Calculated properties

Calculations on a neutral Be vacancy (site 3 of 3) in Be3Nb (R-3m) (48-atom cell, Nb-rich) with LDA (remark: doubtful: it includes the strain energy of another functional's geometry) yield a formation energy of 2.48 eV. With r²SCAN+rVV10 with HSE06 band edges, we obtain for tetragonal BaWO4 (101) grown on TiO2 (101) [P42/mnm] a band offset VBM(BaWO4) − VBM(TiO2) of -1.01 eV and a band offset CBM(BaWO4) − CBM(TiO2) of 1.83 eV.